DFT results

Task: estimate the r2SCAN result for CeLiSi2 (space group #62).
Answer: field gradient Vzz (Li) -0.05 ×10²¹ V/m², field gradient's asymmetry (Li) 0.48, quadrupole coupling size (Li) 0.045 MHz and highest NQR line (Li) 0.023 MHz

Task: estimate the r2SCAN result for PdSnP (space group P21/c).
Answer: field gradient Vzz (Sn) 9.79 ×10²¹ V/m², field gradient's asymmetry (Sn) 0.50, field gradient Vzz (P) 5.87 ×10²¹ V/m² and field gradient's asymmetry (P) 0.26

Task: estimate the r2SCAN+rVV10 result for AlAs2In (space group #160).
Answer: field gradient Vzz (In) 0.66 ×10²¹ V/m², field gradient's asymmetry (In) 0.00, quadrupole coupling size (In) 12.3 MHz, highest NQR line (In) 2.05 MHz, field gradient Vzz (Al) -0.27 ×10²¹ V/m² and field gradient's asymmetry (Al) 0.00

Q: What does r2SCAN+rVV10 give for Ag2PRbSe4 (space group #121)?
A: The field gradient Vzz (Rb) is 0.45 ×10²¹ V/m², the field gradient's asymmetry (Rb) is 0.00, the quadrupole coupling size (Rb) is 1.47 MHz, the highest NQR line (Rb) is 0.733 MHz, the field gradient Vzz (Ag) is 7.77 ×10²¹ V/m² and the field gradient's asymmetry (Ag) is 0.00.

Q: What does r2SCAN give for CuSc5Se8 (space group #216)?
A: The field gradient Vzz (Cu) is 0.00 ×10²¹ V/m².

Task: estimate the r2SCAN result for KO6Se2Tl3 (space group #12).
Answer: field gradient Vzz (K) 2.66 ×10²¹ V/m², field gradient's asymmetry (K) 0.55, quadrupole coupling size (K) 3.88 MHz, highest NQR line (K) 2.04 MHz, field gradient Vzz (Se) -33.0 ×10²¹ V/m² and field gradient's asymmetry (Se) 0.05

Task: estimate the r2SCAN+rVV10 result for YAuTe2 (space group Cc).
Answer: field gradient Vzz (Y) 2.55 ×10²¹ V/m² and field gradient's asymmetry (Y) 0.73

Q: What does r2SCAN give for Hf3Pd (space group P4/mmm)?
A: The field gradient Vzz (Pd) is -4.66 ×10²¹ V/m², the field gradient's asymmetry (Pd) is 0.00, the quadrupole coupling size (Pd) is 74.4 MHz and the highest NQR line (Pd) is 22.3 MHz.

Task: estimate the r2SCAN result for Au4Sb3Sn (space group #44).
Answer: field gradient Vzz (Sn) 4.97 ×10²¹ V/m² and field gradient's asymmetry (Sn) 0.11

Q: What does r2SCAN give for Cs2H4Mg (space group #139)?
A: The field gradient Vzz (Cs) is 2.20 ×10²¹ V/m², the field gradient's asymmetry (Cs) is 0.00, the quadrupole coupling size (Cs) is 0.183 MHz, the highest NQR line (Cs) is 0.039 MHz, the field gradient Vzz (Mg) is -2.16 ×10²¹ V/m² and the field gradient's asymmetry (Mg) is 0.00.

Q: What does r2SCAN+rVV10 give for Cl3Fr (space group #62)?
A: The field gradient Vzz (Fr) is 7.94 ×10²¹ V/m² and the field gradient's asymmetry (Fr) is 0.41.

Q: What does r2SCAN give for Cu2GeZr (space group #63)?
A: The field gradient Vzz (Cu) is 1.32 ×10²¹ V/m², the field gradient's asymmetry (Cu) is 0.96, the quadrupole coupling size (Cu) is 7.01 MHz, the highest NQR line (Cu) is 4.01 MHz, the field gradient Vzz (Zr) is 2.64 ×10²¹ V/m² and the field gradient's asymmetry (Zr) is 0.75.

Task: estimate the r2SCAN+rVV10 result for InScTe3Zn (space group #62).
Answer: field gradient Vzz (Zn) 1.51 ×10²¹ V/m², field gradient's asymmetry (Zn) 0.99, quadrupole coupling size (Zn) 4.45 MHz, highest NQR line (Zn) 1.18 MHz, field gradient Vzz (Sc) 1.65 ×10²¹ V/m² and field gradient's asymmetry (Sc) 0.51

Task: estimate the r2SCAN+rVV10 result for C6H10N2Na2O10S2Zn (space group #14).
Answer: field gradient Vzz (Na) 0.94 ×10²¹ V/m², field gradient's asymmetry (Na) 0.40, quadrupole coupling size (Na) 2.37 MHz, highest NQR line (Na) 1.22 MHz, field gradient Vzz (Zn) -5.50 ×10²¹ V/m² and field gradient's asymmetry (Zn) 0.93

Task: estimate the r2SCAN result for Ca2Fe6P5 (space group #139).
Answer: field gradient Vzz (Ca) 0.76 ×10²¹ V/m², field gradient's asymmetry (Ca) 0.95, quadrupole coupling size (Ca) 0.749 MHz and highest NQR line (Ca) 0.145 MHz

Task: estimate the r2SCAN+rVV10 result for Br4F2Rb2Ta (space group #12).
Answer: field gradient Vzz (Rb) -0.71 ×10²¹ V/m², field gradient's asymmetry (Rb) 0.57, quadrupole coupling size (Rb) 2.30 MHz, highest NQR line (Rb) 1.21 MHz, field gradient Vzz (Ta) -25.0 ×10²¹ V/m² and field gradient's asymmetry (Ta) 0.06

Task: estimate the r2SCAN+rVV10 result for CNbTe2V (space group #156).
Answer: field gradient Vzz (Nb) 0.78 ×10²¹ V/m², field gradient's asymmetry (Nb) 0.00, quadrupole coupling size (Nb) 6.07 MHz, highest NQR line (Nb) 1.01 MHz, field gradient Vzz (V) -0.62 ×10²¹ V/m² and field gradient's asymmetry (V) 0.00

Task: estimate the r2SCAN+rVV10 result for Cl2NbO (space group #12).
Answer: field gradient Vzz (Nb) -19.2 ×10²¹ V/m², field gradient's asymmetry (Nb) 0.11, quadrupole coupling size (Nb) 148 MHz, highest NQR line (Nb) 24.7 MHz, field gradient Vzz (O) -1.98 ×10²¹ V/m² and field gradient's asymmetry (O) 0.20

Task: estimate the r2SCAN result for Ba2Pt4Sn3Zn (space group #115).
Answer: field gradient Vzz (Ba) 2.15 ×10²¹ V/m², field gradient's asymmetry (Ba) 0.91, quadrupole coupling size (Ba) 12.3 MHz, highest NQR line (Ba) 6.93 MHz, field gradient Vzz (Zn) 4.23 ×10²¹ V/m² and field gradient's asymmetry (Zn) 0.00

Q: What does r2SCAN+rVV10 give for C8H12Br2N5ORe (space group #2)?
A: The field gradient Vzz (Re) is -15.7 ×10²¹ V/m², the field gradient's asymmetry (Re) is 0.47, the quadrupole coupling size (Re) is 736 MHz, the highest NQR line (Re) is 212 MHz, the field gradient Vzz (O) is 13.5 ×10²¹ V/m² and the field gradient's asymmetry (O) is 0.05.

Task: estimate the r2SCAN result for Ir9NiTi2 (space group #123).
Answer: field gradient Vzz (Ti) -0.54 ×10²¹ V/m², field gradient's asymmetry (Ti) 0.00, quadrupole coupling size (Ti) 3.21 MHz, highest NQR line (Ti) 0.689 MHz, field gradient Vzz (Ni) -2.30 ×10²¹ V/m² and field gradient's asymmetry (Ni) 0.00

Task: estimate the r2SCAN result for Ca5Ga2P6 (space group #55).
Answer: field gradient Vzz (Ga) 7.94 ×10²¹ V/m², field gradient's asymmetry (Ga) 0.01, quadrupole coupling size (Ga) 32.8 MHz and highest NQR line (Ga) 16.4 MHz

Q: What does r2SCAN give for Ba2Pt3Sn4Zn (space group #115)?
A: The field gradient Vzz (Ba) is 4.03 ×10²¹ V/m², the field gradient's asymmetry (Ba) is 0.77, the quadrupole coupling size (Ba) is 23.0 MHz, the highest NQR line (Ba) is 12.6 MHz, the field gradient Vzz (Zn) is -2.15 ×10²¹ V/m² and the field gradient's asymmetry (Zn) is 0.00.

Q: What does r2SCAN+rVV10 give for Na3YU2Se6 (space group C2/m)?
A: The field gradient Vzz (Y) is 0.56 ×10²¹ V/m² and the field gradient's asymmetry (Y) is 0.27.